At the HSE level, Pu2FrCl6 in C2/m shows a calculated band gap of 0.6 eV.